cubic CdSe in F-43m by AM05 → relative energy vs. the wurtzite polymorph -1.28 meV/atom